We ran r2SCAN meta-GGA on tetragonal SrPt2SnGe (strontium platinum tin germanide) (space group P4/nmm) and found that its plasma frequency is 4.78 eV, its root-mean-square Fermi velocity is 6.69 ×10⁵ m/s, its resistivity–mean free path product (ρλ) is 14.8 ×10⁻¹⁶ Ω m², its minimum plasma energy ħω_p is 3.25 eV, its max. plasma freq. is 5.39 eV and its product of resistivity and electron mean free path along the most favourable axis is 11.3 ×10⁻¹⁶ Ω m².

We ran r2SCAN meta-GGA on monoclinic Ba2Zn2Ge (barium zinc germanide) (space group C2/m) and found that its theoretical energy band gap is 0.00 eV.

We ran r²SCAN+rVV10 with HSE06 band edges on orthorhombic CaH2(001) on top of tetragonal Bi2O2Te(112) and found that its E_v(CaH2) - E_v(Bi2O2Te) is -1.52 eV.

When orthorhombic SrLu2O4 (strontium lutetium oxide) (space group Pnma) (site: Sr) is calculated with r²SCAN+U ΔSCF, scaled to measurement, the est. first 4f-to-5d transition energy of Ce(III) in absorption is 3.00 eV.

When cubic YGe (yttrium germanide) (space group F-43m) is calculated with vdW-DF3-opt1, the density of states within about 0.2 eV of the Fermi energy is 1.710 states/eV per atom, the mean Fermi velocity ⟨v_F⟩ is 2.045 10⁵ m/s and the ΔE relative to Cmcm is 1062 meV/atom.

When the (0001) ilmenite-type ZnTiO3 surface (space group R-3) is calculated with the study of adsorption in HSE06 (starting from r²SCAN's structures), the E_ads of OH (HSE06) is 2.39 eV.

We ran BEEF-vdW on tetragonal Ti6CoCuRh4 intermetallic (space group I4/mmm) and found that its density of states within about 0.4 eV of the Fermi energy is 1.207 states/eV per atom, its degree of spin polarisation around E_F is 8.36 % and its largest single-site spin moment (m_max) is 1.181 μB.

We ran r2SCAN meta-GGA on trigonal As2 Be1 Ge1 Mn6 Nb6 Si2 (space group P3) and found that its crystallographic density D_x is 7.37 g cm⁻³, its decomposition energy (negative if stable) is 3 meV/atom, its cohesive energy of the solid is 4.98 eV per atom and its density of states at the Fermi energy is 0.59 per eV per atom.

We ran r2SCAN meta-GGA on NaGaGeO4 (space group I-4) and found that its heat of formation is -2.00 eV per atom.

We ran optB88-vdW+SOC on UPdGe (space group P-62m) and found that its density of states within about 0.2 eV of the Fermi energy is 1.763 states/eV per atom, its largest single-site spin moment (m_max) is 1.960 μB and its maximum absolute local orbital moment is 2.191 μB.

When Hf3AlN (space group Cmcm) is calculated with r2SCAN meta-GGA, the net spin moment is 0.00 μ_B/atom.

We ran r²SCAN+rVV10 on monoclinic SrYbI4 (strontium ytterbium iodide) (space group P2/m) and found that its average net Bader charge per Sr atom is 1.53 e, its average net Bader charge per Yb atom is 1.49 e and its average net Bader charge per I atom is -0.75 e.

When a film of trigonal SrMg2Bi2(0001) on hexagonal AlN(11-20), fit 2 is calculated with r²SCAN+rVV10, the W_sep is 1.03 J/m^2, the closest atomic contact across the interface is 2.05 angstrom and the dipole-induced potential shift at the interface is -0.452 eV.

When orthorhombic Y2Mg3Co2 intermetallic (space group Cmmm) is calculated with r2SCAN meta-GGA, the heat of formation is -0.09 eV per atom.

When In2CO (space group R-3m) (+1.6% biaxial strain in the (0001) plane) is calculated with PET-MAD-S 1.6 (machine-learned potential), the energy relative to the unstrained structure is 5.676 meV/atom and the average in-plane normal stress (+ tensile, − compressive) is 3.813 GPa.

When trigonal BaCaZn2Ge2 (barium calcium zinc germanide) (space group P-3m1) is calculated with DFT (PBEsol), the density of states within about 0.2 eV of the Fermi energy is 0.199 states/eV per atom.

When the (010) surface of orthorhombic BaBi2O6 (barium bismuth oxide) (space group Fddd) (film thickness 8.1 Å) is calculated with r²SCAN+rVV10, the surface ionization potential is 6.67 eV.

When a substitutional nitrogen impurity at the sulfur site in rhombohedral MgS (magnesium sulfide) (space group R3m) (3a site at (0, 0, 0.08)) is calculated with r²SCAN with HSE06 band edges, the ZPL of the conduction-band-to-defect transition (initial charge state 0) is 3.16 eV.

When orthorhombic O4 Po1 Ti1 (space group Pnna) is calculated with r²SCANh, the theoretical smallest valence-to-conduction band separation at the same k-point is 3.72 eV, the theoretical E_g (with SOC) is 3.03 eV, the crystallographic density D_x is 7.34 g cm⁻³ and the decomposition energy (negative if stable) is 29 meV/atom.

We ran r²SCAN with HSE06 band edges on a missing oxygen atom in rhombohedral Ba3W2O9 (barium tungsten oxide) (space group R-3c) (reduced coordinates (0.85, 0, 0.25), position 18e) (remark: further charges may be stable) and found that its 0–0 transition energy for hole capture starting from charge state +1 is 2.86 eV, its Franck–Condon relaxation energy on hole trapping by the +1 charge state is 1.46 eV, its average phonon energy for hole capture in charge state +1 is 49 meV, its lower limit of the Huang-Rhys parameter for hole capture at q = +1 is 29.8 and its emission peak energy for radiative hole capture in charge state +1 is 1.40 eV.

We ran OFR2 on a neutral missing germanium atom (site 2 of 5) in monoclinic ordered Sn0.125Ge0.875 (space group C2/m) (32-atom cell, Ge-rich growth conditions) (remark: doubtful: it includes the strain energy of another functional's geometry) and found that its formation enthalpy is 2.08 eV.

We ran r²SCAN shifted to the HSE06 gap on tetragonal KBaPaO4 (potassium barium protactinium oxide) (space group I4mm) and found that its photon energy at which the direct absorption coefficient reaches 1 μm⁻¹ is 5.83 eV, its theoretical energy difference ΔE (absorption onset minus band gap) is 0.64 eV, its photon energy at which the direct absorption coefficient reaches 10 μm⁻¹ is 6.22 eV, its linear absorption coefficient (direct transitions, 589 nm) is 0.00 per μm and its maximum theoretical PV efficiency for a 0.5-micrometer-thick absorber (direct absorption only) is 0.0 %.

When orthorhombic Fe3Al2Ge4 (iron aluminum germanide) (space group Cmcm) is calculated with DFT (PBEsol), the crystallographic density D_x is 7.08 g cm⁻³, the decomposition energy (negative if stable) is 39 meV/atom and the density of states at the Fermi energy is 0.47 per eV per atom.

We ran r²SCAN+rVV10 with HSE06 band edges on a barium-on-zirconium antisite in perovskite BaZrS3 (space group Pnma) (at the allowed chemical potentials that minimize its formation energy) (remark: further charges may be stable) and found that its formation energy at the VBM for charge state 0 is 2.74 eV and its formation energy at the VBM for charge state -2 is 5.44 eV.